Compound, Space group, Functional, Computed E_g (freestanding monolayer) [eV]
LiClO4, I-42m, r²SCAN+rVV10, 7.00
LiHS·H2O, Pmn21, optB86b-vdW, 4.11
P-AuBr, -, r²SCAN+rVV10, 2.30